Calculated properties

Within r²SCAN, O8 Rb3 W2 in P2/c, no. 13 is found to have a volume of the unit cell (Z = 2) of 502.1 Å³.

Within SevenNet-0 (machine-learned potential), C2 Hf3 O1 in P3̄m1, no. 164 is found to have a volume of the conventional unit cell of 73.58 Å³ and a number of formula units Z of 1.

TiCo6Sn6 in P6/mmm was studied in r²SCAN (remark: doubtful), where its unit-cell volume equals 207.9 Å³, its number of formula units Z equals 1 and its volume per atom equals 16.00 Å³.

Within MS2, haydeeite (Cu₃Mg(OH)₆Cl₂) is found to have a cell volume V (18 atoms) of 194.9 Å³ and a volume per atom of 10.83 Å³.

Within r²SCAN, Cs2 F6 Hf1 in P3̄m1, no. 164 is found to have a unit-cell volume (Z = 1) of 173.9 Å³.

Cu3Au-type Pt₃Pb was studied in r²SCAN, where its cell volume V equals 68.57 Å³, its number of formula units Z equals 1 and its volume per atom equals 17.14 Å³.

Lu1 Mg1 N1 O1 in P4/mmm, no. 123 was studied in r²SCAN, where its volume of the unit cell (4 atoms) equals 47.48 Å³ and its volume per atom equals 11.87 Å³.

Within r²SCAN, Cd1 Mg1 S1 Te1 in P4/mmm, no. 123 is found to have a unit cell volume (4 atoms) of 94.26 Å³.

Pd5Al6 in C2/m was studied in GGA-PBEsol (remark: doubtful: it relaxed to a cell whose proportions differ from the given one's by over 8%), where its unit cell volume (22 atoms) equals 325.8 Å³.

Al1 Sc2 in P6₃/mmc, no. 194 was studied in r²SCAN, where its unit cell volume (Z = 2) equals 127.7 Å³ and its volume per atom equals 21.28 Å³.

O3 Pb4 S1 in P4̄3m, no. 215 was studied in MACE-MPA-0 (machine-learned potential), where its unit cell volume equals 204.1 Å³, its number of atoms in the cell equals 8 and its volume per atom equals 25.51 Å³.

Co1 Cs2 F1 S2 in P3̄m1, no. 164 was studied in HSE, where its cell volume V (6 atoms) equals 132.6 Å³.